Computed values

Crystal & Space group & Theory & Result & measured \\
\hline
TiAlKO₄ & Pnn2 & r²SCAN & theoretical density 2.64 g cm⁻³; formation energy ΔEcp relative to the most competing phases 19 meV/atom; cohesive energy 5.97 eV per atom & - \\
Ag₃K₃Sb₂ & R-3m & r²SCAN & theoretical density 4.57 g cm⁻³; formation energy ΔEcp relative to the most competing phases -30 meV/atom; cohesive energy 2.46 eV per atom & - \\
double perovskite RuCuLa₂O₆ & - & r²SCAN & theoretical density 7.10 g cm⁻³; formation energy ΔEcp relative to the most competing phases 9 meV/atom; cohesive energy 5.92 eV per atom; DOS at the Fermi level 0.13 per eV per atom & - \\
Cr₂NaF₆ & C2/c & r²SCAN & theoretical density 3.71 g cm⁻³; cohesive energy 4.43 eV per atom & - \\
beta-tridymite silica & - & r²SCAN & theoretical density 1.97 g cm⁻³; formation energy ΔEcp relative to the most competing phases 24 meV/atom; cohesive energy 6.45 eV per atom & density 2.228 g/cm³ (α-tridymite (high-temperature, hexagonal), at the transition temperature); SiO2 (α-quartz, P3221): cohesive energy 1859 kJ/mol (298 K, enthalpy of atomisation from thermochemical data) \\
La3Te2S2 & I213 & r2SCAN+rVV10 & theoretical density 6.26 g cm⁻³; formation energy ΔEcp relative to the most competing phases 140 meV/atom; cohesive energy 5.48 eV per atom; DOS at the Fermi level 0.88 per eV per atom & - \\
erbium aluminate & Cmcm & r²SCAN & theoretical density 8.10 g cm⁻³; formation energy ΔEcp relative to the most competing phases 113 meV/atom & - \\
SnPb₂F₆ & Cm & r²SCAN & theoretical density 6.93 g cm⁻³; cohesive energy 4.04 eV per atom & - \\
PbHgMg & P4mm & r²SCAN & theoretical density 9.82 g cm⁻³; formation energy ΔEcp relative to the most competing phases 30 meV/atom; cohesive energy 1.78 eV per atom; DOS at the Fermi level 0.37 per eV per atom & - \\
Ta3Sb & Pm-3n & r²SCAN & theoretical density 15.08 g cm⁻³; cohesive energy 6.77 eV per atom; DOS at the Fermi level 0.30 per eV per atom & - \\
Sc3Pt4Ge4 & Immm & r²SCAN & theoretical density 10.61 g cm⁻³; formation energy ΔEcp relative to the most competing phases 57 meV/atom; cohesive energy 5.54 eV per atom; DOS at the Fermi level 0.34 per eV per atom & - \\
MoHg₂Se₂ & P-3m1 & HSEsol & theoretical density 10.03 g cm⁻³; formation energy ΔEcp relative to the most competing phases 26 meV/atom & - \\
PbGaLi₅ & R3m & r²SCAN & theoretical density 4.27 g cm⁻³; formation energy ΔEcp relative to the most competing phases 38 meV/atom; cohesive energy 2.27 eV per atom; DOS at the Fermi level 0.23 per eV per atom & - \\
TaSb & P-6m2 & r2SCAN+rVV10 & theoretical density 12.09 g cm⁻³; formation energy ΔEcp relative to the most competing phases 221 meV/atom; cohesive energy 5.56 eV per atom; DOS at the Fermi level 0.14 per eV per atom & - \\
TlKO₂ & R-3m & r²SCAN & theoretical density 7.28 g cm⁻³; formation energy ΔEcp relative to the most competing phases -131 meV/atom; cohesive energy 3.34 eV per atom & - \\
Rb3WO4F & Imma & r²SCAN & theoretical density 4.26 g cm⁻³; formation energy ΔEcp relative to the most competing phases 28 meV/atom; cohesive energy 4.94 eV per atom & - \\